## Ga$_{8}$BiAs$_{7}$ in F$\bar{4}$3m, (100) slab, terminated by half a plane of Ga, with 4 As, 4 Ga and BiAs$_{3}$ beneath and, on the other side, terminated by half a plane of Ga, with BiAs$_{3}$, 4 Ga and 4 As beneath
r2SCAN results
γ$_{avg}$: 0.88 J/m2
half the trace of the mean surface stress tensor (tensile positive): 0.5 N/m

## Ag$_{2}$HgSnSe$_{2}$S$_{2}$ in C2, (001) slab, terminated by half a plane of Hg, with Se beneath
r2SCAN+rVV10 results
γ$_{avg}$: 0.40 J/m2
half the trace of the mean surface stress tensor (tensile positive): 0.2 N/m